First-principles data

- double perovskite Ba2NiWO6: r2SCAN+U electron band mass 2.10 m_e
- HoAgTe2 (space group P-421m): r2SCAN+rVV10 electron band mass 0.48 m_e
- rhombohedral SrZnAsI (space group R-3m, rhombohedral): DFT-LDA (remark: doubtful: the gap is so narrow that the bands may be inverted) electron band mass 0.12 m_e
- monoclinic K3AgF6 (space group P2_1/c, monoclinic): DFT (r2SCAN) electron band mass 12.00 m_e
- tetragonal Rb4KNaLi2Te4 (space group I-42m, tetragonal): TASK electron band mass 0.34 m_e
- CaNb2F12 (space group C2): r2SCAN+rVV10 electron band mass 27.00 m_e
- SiP4H8 (space group P21/c): r2SCAN+rVV10 electron band mass 1.50 m_e
- tetragonal ZrPtO4 (space group I4_1md, tetragonal): SCAN electron band mass 1.13 m_e
- tetragonal AgGaSnSe4 (space group I-4, tetragonal): HSE06 with spin-orbit coupling where it matters, over all directions electron band mass 0.19 m_e
- triclinic Mg2Sn2SbPAs2 (space group P1, triclinic), 1 + 1 superlattice: DFT (PBEsol) electron band mass 0.06 m_e
- rhombohedral Ca2MnBr6 (space group R-3, rhombohedral): r2SCAN+rVV10 (remark: doubtful) electron band mass 2.37 m_e
- hexagonal WSe2 (space group P-6m2, hexagonal): r2SCAN+rVV10 electron band mass 0.58 m_e
- monoclinic Ca2MnSnCl8 (space group P2/m, monoclinic): r2SCAN+U+rVV10 electron band mass 1.40 m_e
- orthorhombic BAl3P3As (space group Pmm2, orthorhombic): PBEsol+D3 electron band mass 0.37 m_e
- orthorhombic YBiRu2O7 (space group Imma, orthorhombic): DFT (r2SCAN) electron band mass 2.20 m_e
- monoclinic Ag2Cr3NbS8 (space group C2, monoclinic): DFT (r2SCAN) electron band mass 0.66 m_e